First-principles data

RbScGeTe3 (P21/m) by r2SCAN+rVV10 → average volume of rubidium atoms by Bader partitioning 28.9 Å3, average volume of scandium atoms by Bader partitioning 11.8 Å3, average volume of germanium atoms by Bader partitioning 21.4 Å3, average volume of tellurium atoms by Bader partitioning 45.2 Å3
monoclinic Y2Fe2B2C(20-1) surface (C2/m, monoclinic), terminated by B over Fe by r²SCAN → outward displacement of the outermost B atoms relative to the slab centre -0.16 Å
WCo7 (P-6m2), (10-11) surface, ending in 2 Co over WCo by r²SCAN → work function Φ 4.47 eV
tetragonal Ti2CN (P4/mmm, tetragonal), T/K = 600 by r²SCAN → cubic force at classical thermal amplitudes (% of harmonic) 14, percentage contribution of four-phonon processes to the scattering of heat-carrying phonons 6, percentage of κ_lat carried by phonon coherences 1
monoclinic Mn4Co4GeSi3 (Pm, monoclinic) by r²SCAN → Mn 3d partial density of states at the Fermi level per eV per Mn atom 0.15, Co 3d partial density of states at the Fermi level per eV per Co atom 0.19, Ge 4s partial density of states at the Fermi level per eV per Ge atom 0.018, Ge 4p partial density of states at the Fermi level per eV per Ge atom 0.13, Si 3p partial density of states at the Fermi level per eV per Si atom 0.12
trigonal SrAg2Te2(10-12) surface (P-3m1, trigonal), terminated by Te over Ag, from the bulk band edges by r2SCAN+rVV10 → valence band maximum below the vacuum level 4.76 eV
P4/mmm CoPt(101) on I4/mcm CoSn2(110) by r2SCAN+rVV10 → interfacial work of separation 2.74 J/m^2, shortest distance across the interface 2.59 Å, work function difference (CoPt minus CoSn2) 0.64 eV
tetragonal TaAu (P4/nmm, tetragonal), uniaxial [100] strain of -2.4% by HSE06 → average volume per atom 17.5 Å³/atom
cubic Cs2SnVCl6 (Fm-3m, cubic) by HSE06 → computed minimum direct energy gap 3.53 eV, computed band-gap energy (incl. SOC) 3.38 eV
La2RhPd3Sn4 (P-4m2) by r²SCAN → Pd 4d orbital occupancy per atom 9.3, EF-referenced center of mass of the occupied Pd 4d partial DOS -3.49 eV, Sn 5s orbital occupancy per atom 1.4, EF-referenced center of mass of the occupied Sn 5s partial DOS -7.76 eV, Sn 5p orbital occupancy per atom 2.7, EF-referenced center of mass of the occupied Sn 5p partial DOS -2.95 eV
monoclinic Be2Sn2As3P (C2, monoclinic), aluminum substituting for beryllium by r2SCAN with HSE06 band edges → (0/+1) level relative to the valence band maximum 1.34 eV, (0/+1) level's depth below the conduction band minimum 0.03 eV
Zn3CoFe8O16 (P-4m2) by r2SCAN+U → root mean square atomic displacement (Zn, ∥ c, 298 K) 0.073 Å, rms vibrational amplitude of zinc in a direction perpendicular to c at 298 K 0.073 Å, root mean square atomic displacement (Co, ∥ c, 298 K) 0.070 Å, rms vibrational amplitude of cobalt in a direction perpendicular to c at 298 K 0.069 Å, root mean square atomic displacement (Fe, ∥ c, 298 K) 0.068 Å, rms vibrational amplitude of iron in a direction perpendicular to c at 298 K 0.067 Å
MgCr2V2Se8 (Imm2) by r²SCAN → net spin moment 0.62 μB/atom
trigonal Bi2Sn2S5 (P-3m1, trigonal) by r2SCAN+rVV10 and r2SCAN → Fröhlich polaron constant α of conduction electrons 0.800, binding energy of the electron polaron 19 meV, conduction-band polaron mass 0.32 m_0, mean energy of the longitudinal polar phonons 24 meV
RbAlSe2 (I4/mcm) by HSE06 → computed minimum direct band gap 3.983 eV
cubic V6WAl (Pm-3, cubic) by r²SCAN → plasma energy ħω_p 2.70 eV, rms electron group velocity at EF 2.01 ×10⁵ m/s, λ × ρ0 14.5 ×10⁻¹⁶ Ω m²
Sc3Se5 (Cmcm) by r2SCAN+rVV10 → max. atomic moment 0.29 μB, Js 0.00 T, energy of the lowest non-ferromagnetic order relative to the ferromagnetic state -2 meV per magnetic atom
Tb3Cu3Sb4 (I-43d), Sn on Sb's site, in the growth that favours it most by r2SCAN with HSE06 band edges (remark: further charges may be stable) → defect formation energy at the valence band maximum (q = -1) 1.09 eV
hexagonal BaCuBi (P63/mmc, hexagonal) by r2SCAN+rVV10 → mass density 7.48 g cm⁻³, energy relative to competing phases 60 meV per atom, cohesive energy Ec 3.63 eV/atom, DOS(EF) 0.03 per eV per atom
rhombohedral SnPo (R3m, rhombohedral) by r2SCAN+rVV10 shifted to the HSE06 gap → ordinary refractive index at 589 nm 2.79, refractive index at 589 nm for light polarized along c 3.25
trigonal SnBi4S7 (P-3m1, trigonal) by M06-HF → computed energy band gap 4.98 eV
tetragonal BaLi2GeS4 (P-42c, tetragonal) by PBEsol → average volume per atom 23.1 Å³/atom
amorphous Ta-Al-O (cation ratio Ta:Al = 52:48) by r2SCAN+rVV10 (remark: a learned potential made the glass) → mean Born charge of Al 3.11 e, mean Born charge of O -2.17 e, mean Born charge of Ta 5.50 e
elpasolite Cs2NaScF6 by r²SCAN → computed energy band gap 7.68 eV
monoclinic SnGeSTe (Cm, monoclinic) by LAK → computed energy band gap 0.60 eV
monoclinic KAu(SO4)2 (C2/c, monoclinic) by r²SCAN → O 2p orbital occupancy per atom 4.8, occupied O 2p band center relative to the valence band maximum -3.20 eV
tetragonal PbTiO3(100) deposited on cubic InSb(110) by r2SCAN+rVV10 with HSE06 band edges → valence-band offset (PbTiO3 minus InSb) -1.79 eV, conduction-band offset (PbTiO3 minus InSb) 0.981 eV
orthorhombic barium pyrophosphate by r²SCAN → F_vib(50 K) 83 meV per atom, F_vib(100 K) 80 meV per atom, F_vib(200 K) 69 meV per atom, F_vib(298 K) 50 meV per atom, F_vib(600 K) -39 meV per atom, F_vib(1000 K) -209 meV per atom
triclinic Ba3Sr(C2O4)4 (P1, triclinic) by r²SCAN → Ba 5p orbital occupancy per atom 6.0, occupied Ba 5p band center relative to the valence band maximum -10.41 eV, C 2p orbital occupancy per atom 1.8, occupied C 2p band center relative to the valence band maximum -6.17 eV, O 2p orbital occupancy per atom 4.8, occupied O 2p band center relative to the valence band maximum -3.03 eV
ZnHg3Se4 (R3m) by PBEsol → minimum optical phonon frequency ω_min at the Γ point (imaginary modes negative) 19.66 cm⁻¹
monoclinic SrBi2O4 (C2/m, monoclinic), potassium substituting for strontium, 1-in-4 replacement by rVV10 → substitution energy 4.59 eV
monoclinic cesium plutonyl chloride (Cs2PuO2Cl4) (C2/m, monoclinic) by r2SCAN+rVV10 → B/G 2.41, longitudinal sound velocity 2.50 km s⁻¹, S-wave velocity VS 1.29 km s⁻¹, average sound speed v_avg 1.45 km s⁻¹, T_Debye 141 K, minimum lattice thermal conductivity 0.31 W/(m·K)